Crystal & Space group & Theory & Result \\
\hline
Cu$_3$ZrSe$_4$ & P$\bar{4}$3m & r²SCAN & distance to the convex hull 88 meV per atom; atomization energy per atom 4.06 eV per atom; density of states at the Fermi energy 1.00 per eV per atom; unenhanced Sommerfeld coefficient γ 18.88 mJ/(mol K²); mass per unit volume 5.35 g/cm^3 \\
BeZnGe2As4 & I-4 & r²SCAN & constant-volume heat capacity at 50 K 46.4 J/(mol K); constant-volume heat capacity at 100 K 104.8 J/(mol K); constant-volume heat capacity at 200 K 159.2 J/(mol K); constant-volume heat capacity at 298 K 178.4 J/(mol K); constant-volume heat capacity at 600 K 193.6 J/(mol K); constant-volume heat capacity at 1000 K 197.6 J/(mol K) \\
Ba$_2$Pd$_6$InGe & C2/m & r²SCAN & distance to the convex hull 43 meV per atom; atomization energy per atom 4.12 eV per atom; density of states at the Fermi energy 0.36 per eV per atom; unenhanced Sommerfeld coefficient γ 8.4 mJ/(mol K²); mass per unit volume 7.97 g/cm^3 \\
Ni$_2$In-based alloy with site fractions of 5/16 Au on the Ni sublattice and 1/8 Pb on the In sublattice & - & r²SCAN & volume change on formation from the elements -13.3 %; formation energy -0.0460 eV/atom; energy relative to competing phases 0.101 eV/atom \\